Calculated properties

Y3C4S [P4/mmm] by DFT (r2SCAN) => volume of the unit cell (Z = 1) 122.2 Å³
C7H10F6O4 [#15] by r2SCAN+rVV10 => unit-cell volume 982.8 Å³, number of atoms in the cell 108, volume per atom 9.100 Å³